Simulation summary

BEEF-vdW gives EuBrF (P4/nmm, No. 129) a unit cell volume (Z = 2) of 139.6 Å³.
r²SCAN+rVV10 gives Hf2MoIn (P4/mmm, No. 123) a volume of the unit cell of 78.92 Å³ and a number of formula units Z of 1.
r2SCAN predicts that HfNbCN (P3m1, No. 156) has a conventional cell volume (4 atoms) of 45.81 Å³.
rev-vdW-DF2 gives ZrSiTe (P4/nmm, No. 129) a unit cell volume of 130.0 Å³, a number of atoms in the cell of 6 and a volume per atom of 21.66 Å³.
PET-MAD-S 1.6 (machine-learned potential) predicts that SrMgAu2Zn (C2) has a conventional cell volume of 221.2 Å³ and a number of formula units Z of 2.
LDA gives SnPtS2Te2 (P2/m, No. 10) a cell volume V (Z = 1) of 141.7 Å³ and a volume per atom of 23.62 Å³.
LAK predicts that Pt3PdSi4 (Pm, No. 6) has a unit cell volume of 123.2 Å³ and a number of formula units Z of 1.
SevenNet-0 (machine-learned potential) predicts that BaHfO2 (R3m, No. 160) has a conventional cell volume (hexagonal axes) of 246.1 Å³, a number of formula units Z of 3 and a volume per atom of 20.51 Å³.
r2SCAN gives CuScSnSe3 (P21/m) a unit-cell volume (12 atoms) of 271.4 Å³ and a volume per atom of 22.62 Å³.
r2SCAN gives RbLa2Ti2NbO10 (P4mm) a unit-cell volume of 227.0 Å³, a number of atoms in the cell of 16 and a volume per atom of 14.19 Å³.
PBEsol gives RhPd3Cu4 (I4/mmm, No. 139) a unit cell volume (Z = 2) of 206.2 Å³.
r2SCAN gives Lu2MnPt2 (C2/c, No. 15) a volume of the unit cell (Z = 4) of 398.2 Å³ and a volume per atom of 19.91 Å³.
MACE-MPA-0 (machine-learned potential) gives Co5NiAl6 (P2/m, No. 10) a cell volume of 139.9 Å³ and a number of formula units Z of 1.
PBEsol gives Pt2In (P6_3/mmc, No. 194) a cell volume V of 99.76 Å³ and a number of formula units Z of 2.
r2SCAN gives TiAl2 (Pmmn, No. 59) a conventional cell volume of 98.28 Å³ and a number of atoms in the cell of 6.
LDA gives ScSbSe3 (P21/m) a unit-cell volume (10 atoms) of 246.2 Å³ and a volume per atom of 24.62 Å³.
r2SCAN gives CsLa5Ni12Ge12 (P2/c) a volume of the unit cell (Z = 2) of 1111 Å³.
r2SCAN predicts that Hf2Ge (I4/mcm, No. 140) has a unit-cell volume (Z = 4) of 230.3 Å³ and a volume per atom of 19.19 Å³.
HSE06 gives MgAl2GeN4 (I-42m, No. 121) a volume of the conventional unit cell of 175.8 Å³ and a number of formula units Z of 2.
PET-MAD-S 1.6 (machine-learned potential) gives BaHfNCl (R3m) a unit cell volume (hexagonal axes, 12 atoms) of 239.0 Å³.
r2SCAN predicts that ScCu3Ga2 (P6_3/mmc, No. 194) has a volume of the conventional unit cell (12 atoms) of 173.0 Å³ and a volume per atom of 14.42 Å³.
r²SCAN+rVV10 gives Sr3Bi2Si3S12 (Ia-3d, No. 230) a unit cell volume (Z = 8) of 3874 Å³ and a volume per atom of 24.21 Å³.
PBEsol predicts that ordered Si0.5Sn0.5 (Imm2, No. 44) has a unit cell volume (8 atoms) of 226.7 Å³.
PBEsol predicts that ErNi4Au (F-43m, No. 216) has a unit cell volume (24 atoms) of 321.0 Å³ and a volume per atom of 13.37 Å³.